r²SCAN gives rhombohedral Y2Cu15Al2 (R-3m, rhombohedral) a nearest neighbours (Cu–Cu) of 2.45 Å, a nearest neighbours (Cu–Al) of 2.57 Å and a nearest neighbours (Y–Cu) of 2.99 Å.

r²SCAN gives orthorhombic LaNi4Cu (Cmmm, orthorhombic) a nearest neighbours (Ni–Ni) of 2.42 Å, a nearest neighbours (Ni–Cu) of 2.50 Å and a nearest neighbours (La–Ni) of 2.80 Å.

r²SCAN gives tetragonal FeB (I4_1/amd, tetragonal) a nearest neighbours (B–B) of 1.77 Å and a nearest neighbours (Fe–B) of 2.16 Å.

r²SCAN gives tetragonal Ni2CuIn (I4/mmm, tetragonal) a nearest neighbours (Ni–Cu) of 2.59 Å and a nearest neighbours (Ni–In) of 2.59 Å.

r²SCAN predicts that tetragonal CoCuAs (P4/nmm, tetragonal) has a nearest neighbours (Co–As) of 2.35 Å and a nearest neighbours (Cu–As) of 2.40 Å.

r²SCAN gives Li6CaAmO6 (P-31c) a nearest neighbours (Li–O) of 1.95 Å, a nearest neighbours (Am–O) of 2.25 Å and a nearest neighbours (Ca–O) of 2.37 Å.

r²SCAN predicts that tetragonal V4Mo5Cr (P4/mmm, tetragonal) has a nearest neighbours (Mo–Cr) of 2.61 Å and a nearest neighbours (V–Mo) of 2.63 Å.

r²SCAN gives cubic Fe2VGe (Fm-3m, cubic) a nearest neighbours (Fe–Ge) of 2.49 Å and a nearest neighbours (Fe–V) of 2.49 Å.